Computed values

PBE+D3(BJ) gives TaGaCl8 (P2, monoclinic) a unit cell volume of 276.1 Å³ and a number of formula units Z of 1.

r²SCAN predicts that ZnCdMgO3 (Cm, monoclinic) has a conventional cell volume (24 atoms) of 316.4 Å³ and a volume per atom of 13.18 Å³.

LAK predicts that ordered Sr0.25Ba0.75S (R-3m, rhombohedral) has a unit cell volume (hexagonal axes, 24 atoms) of 777.8 Å³.

PBEsol gives GaB2P3 (P3m1, trigonal) a unit cell volume of 168.8 Å³, a number of atoms in the cell of 12 and a volume per atom of 14.07 Å³.

r²SCAN gives Bi2La5KSe6 (C2, monoclinic) a cell volume V of 833.3 Å³ and a number of atoms in the cell of 28.

PBE+D3(BJ) predicts that Al2NP (P3m1, trigonal) has a cell volume (Z = 3) of 162.9 Å³ and a volume per atom of 13.57 Å³.

EAM (force field) gives CoNi4Pt5 (P4/mmm, tetragonal) a cell volume V of 126.6 Å³ and a number of atoms in the cell of 10.

PBEsol gives AlSc5Mg4 (P4/mmm, tetragonal) a volume of the unit cell (Z = 1) of 217.7 Å³.

r2SCAN+rVV10 predicts that Th7Te12 (P-6, hexagonal) has a conventional cell volume (19 atoms) of 591.5 Å³.

optB88-vdW gives 8H-SiC (P63mc) a unit cell volume (16 atoms) of 168.0 Å³ and a volume per atom of 10.50 Å³.

PET-OMAD-S (machine-learned potential) predicts that Al3In5N4As4 (R3m, rhombohedral) has a conventional cell volume (hexagonal axes) of 925.0 Å³ and a number of formula units Z of 3.

GFN1-xTB (tight binding) predicts that Al4GaAs4Sb (C2, monoclinic) has a unit cell volume of 458.0 Å³, a number of formula units Z of 2 and a volume per atom of 22.90 Å³.